We ran r²SCAN on ThRhH5 in Pmc21 and found that its total spin moment per formula unit is 0.00 μB.
When Bi24Cu7MnO48 in C2, #5 is calculated with r2SCAN+U (remark: the magnetic order is undecided), the total spin moment per formula unit is 4.0 μB.
When Au2InSi3Sn2 in P6_3/mmc, #194 is calculated with r²SCAN, the total spin moment per formula unit is 0.00 μB.
When O3TiV in R-3, #148 is calculated with r²SCAN, the total spin moment per formula unit is 0.00 μB.
When GeN4Si2 in Fd-3m, #227 is calculated with r²SCAN, the total spin moment per formula unit is 0.00 μB.
We ran HSE on H4MgNa2 in I4/mmm, #139 and found that its total spin moment per formula unit is 0.00 μB.
When CrCsSe2 in R3m, #160 is calculated with GGA-PBEsol (remark: another spin order may be lower), the total spin moment per formula unit is 3.0 μB.
We ran r2SCAN+rVV10 on RbPaCl5 in C2/c and found that its total spin moment per formula unit is 0.00 μB.
When Ca3CsPt in P2_1/c, #14 is calculated with r²SCAN (remark: the magnetic order is undecided), the total spin moment per formula unit is 0.2 μB.
When F6Mn3O6Sb4 in I-43m, #217 is calculated with r²SCAN (remark: another spin order may be lower), the total spin moment per formula unit is 5.00 μB.
We ran r2SCAN+U on CuO6Sc2Ti in P2_1/c, #14 and found that its total spin moment per formula unit is 0.00 μB.
We ran r2SCAN+rVV10 on Rb2PbO3 in Cmc21 and found that its total spin moment per formula unit is 0.00 μB.
We ran HSE on strontium gallate (SrGa2O4) in Fd-3m, #227 and found that its total spin moment per formula unit is 0.00 μB.
When GaGePSr2 in Cmc2_1, #36 is calculated with HSE, the total spin moment per formula unit is 0.00 μB.
We ran r²SCAN on Rb2NpF6 in Cmcm and found that its total spin moment per formula unit is 0.00 μB.
We ran r²SCAN on LiCdF3 in Pnma and found that its total spin moment per formula unit is 0.00 μB.
When Ga2W3 in P4/mbm, #127 is calculated with r²SCAN, the total spin moment per formula unit is 0.00 μB.
When Hf2PSe2 in R-3m, #166 is calculated with optB86b-vdW, the total spin moment per formula unit is 0.00 μB.
When AlBr5Sc2Te2 in C2/m, #12 is calculated with r2SCAN+D4, the total spin moment per formula unit is 0.00 μB.
We ran SCAN on BaFe2HfO6 in R3, #146 and found that its total spin moment per formula unit is 0.01 μB.
When manganese ditelluride (MnTe2) in P-3m1, #164 is calculated with r²SCAN, the total spin moment per formula unit is 3.16 μB.
We ran r²SCAN on K3P2Pd3 in R-3m, #166 and found that its total spin moment per formula unit is 0.00 μB.
When Ac2AlCrO6 in P4/mmm, #123 is calculated with r²SCAN (remark: not the ground state), the total spin moment per formula unit is 3.0 μB.
We ran HSE06+D3 on CuInTeS in I212121 and found that its total spin moment per formula unit is 0.00 μB.
When Li2CuTaSe4 in P-42m is calculated with r²SCAN, the total spin moment per formula unit is 0.00 μB.
When CoMn2S3 in P-4m2 is calculated with r2SCAN+rVV10, the total spin moment per formula unit is 0.00 μB.
When KLaO2 in R-3m, #166 is calculated with r²SCAN, the total spin moment per formula unit is 0.00 μB.
When Cs3Pt3In5 in P-6m2 is calculated with r²SCAN, the total spin moment per formula unit is 0.00 μB.
When Al3Co4LuY4 in Cmcm, #63 is calculated with r²SCAN, the total spin moment per formula unit is 0.00 μB.
We ran PBEsol+SOC on Ga2NiSe4 in I-42m, #121 and found that its total spin moment per formula unit is 0.00 μB.
When Co4Be3B in Im-3m is calculated with r²SCAN, the total spin moment per formula unit is 0.00 μB.
When Cr3NiP4 in Pm is calculated with r²SCAN (remark: other calculations of this phase find no net moment), the total spin moment per formula unit is 2.20 μB.